| formula | symmetry | method | result |
|---|---|---|---|
| ScMnRu | Imma | r2SCAN | resistivity times mean free path along worst axis 19.2 ×10⁻¹⁶ Ω m² |
| HfTi2Sn | Cmcm | r2SCAN | resistivity times mean free path along worst axis 76.2 ×10⁻¹⁶ Ω m² |
| La3GeTe2 | C2/c, monoclinic | r2SCAN+rVV10 | resistivity times mean free path along worst axis 31.8 ×10⁻¹⁶ Ω m² |
| NbW4 | C2/m, monoclinic | r2SCAN | resistivity times mean free path along worst axis 10.1 ×10⁻¹⁶ Ω m² |
| VMnP | P-62m, hexagonal | r2SCAN | resistivity times mean free path along worst axis 27.5 ×10⁻¹⁶ Ω m²; spin polarisation of current -2 % |
| La3NSe2 | C2/c | r2SCAN+rVV10 | resistivity times mean free path along worst axis 38.7 ×10⁻¹⁶ Ω m² |
| SrMg6Zn3 | P21/m, monoclinic | r2SCAN | resistivity times mean free path along worst axis 23.5 ×10⁻¹⁶ Ω m² |
| Co2Ni6Ir | C2/m, monoclinic | r2SCAN | resistivity times mean free path along worst axis 10.7 ×10⁻¹⁶ Ω m²; spin polarisation of current 50 % |
| LaPtO3 | P21/m | r2SCAN | resistivity times mean free path along worst axis 141 ×10⁻¹⁶ Ω m²; spin polarisation of current -97 % |
| Ta4Rh5Ga | Pmmm, orthorhombic | r2SCAN | resistivity times mean free path along worst axis 27.6 ×10⁻¹⁶ Ω m² |
| Zr5Al3S | P63/mcm, hexagonal | r2SCAN | resistivity times mean free path along worst axis 30.8 ×10⁻¹⁶ Ω m²; spin polarisation of current 6 % |
| NaTl2CuF8 | P-1, triclinic | r2SCAN+U | resistivity times mean free path along worst axis 329 ×10⁻¹⁶ Ω m² |